Simulation summary

Q: What does r²SCAN give for Sr<sub>2</sub>RhAuIn<sub>4</sub> [Amm2]?
A: The hull distance is 17 meV/atom, the E<sub>coh</sub> per atom is 3.38 eV per atom, the density of states at the Fermi level is 0.43 per eV per atom, the Sommerfeld parameter γ from the bare DOS at E<sub>F</sub> is 8.00 mJ/(mol K²), the volumetric mass density is 7.76 g/cm³ and the E<sub>form</sub> (SOC) is -0.633 eV per atom.